Computed values

crystal  symmetry  theory  result
NaCuF₂  R3̄m, no. 166  HSE06+D3  unit cell volume (hexagonal axes) 166.3 Å³; number of formula units Z 3
GeY₂O₄  I4/mmm, no. 139  MACE-MPA-0 (machine-learned potential)  unit cell volume (14 atoms) 187.3 Å³
Ba₂Sr₂O(O₂)₃  P4/mmm, no. 123  DFT-HSE06  unit cell volume 177.6 Å³; number of formula units Z 1
Pb₄Po₃Te  Pm3̄m, no. 221  HISS  unit cell volume (8 atoms) 287.2 Å³
příbramite (CuSbSe₂)  Pnma, no. 62  DFT-r2SCAN  unit cell volume (16 atoms) 390.1 Å³; volume per atom 24.38 Å³
TiN  -  DFT-PBEsol  unit cell volume (Z = 4) 74.65 Å³
Ag₃P  Pmm2, no. 25  DFT (LDA)  unit cell volume 63.83 Å³; number of formula units Z 1
Hf₂TaNbC₄  C2/m, no. 12  PET-OMat-S (machine-learned potential)  unit cell volume 189.8 Å³; number of atoms in the cell 16
Ba₂Sc₂Te₅  C2/m, no. 12  DFT-r2SCAN  unit cell volume (36 atoms) 1305 Å³
Ta₂Te₂O₁₁  P2₁/c, no. 14  DFT-r2SCAN  unit cell volume 705.0 Å³; number of atoms in the cell 60
Ti₂HfSnS₈  P1̄, no. 2  rev-vdW-DF2  unit cell volume 249.7 Å³; number of atoms in the cell 12; volume per atom 20.81 Å³
CdPb4SSe4  I-4m2  DFT-PBEsol  unit cell volume 713.9 Å³; number of atoms in the cell 20
KFeO₂  Pbca, no. 61  DFT-PBEsol  unit cell volume 969.6 Å³; number of atoms in the cell 64
3R-MoSe2  R3m  rev-vdW-DF2  unit cell volume (hexagonal axes, Z = 3) 185.0 Å³
Ni₄SiGe  P6̄m2, no. 187  MACE-MPA-0 (machine-learned potential)  unit cell volume (6 atoms) 68.59 Å³; volume per atom 11.43 Å³
B2 ScRu  Pm-3m  PET-OMat-S (machine-learned potential)  unit cell volume (Z = 1) 33.12 Å³